DFT results

Compound, Theory, Remark, Solute-vacancy binding energy [eV], Solute's relaxation volume [Å³], Attempt frequency [THz], Log10 of the solute's D in cm²/s
Nb in the Cu matrix at −1.5 GPa and a temperature of 550 °C, LDA, positive pressure is hydrostatic tension, 0.199, 8.28, 5.53, -14.37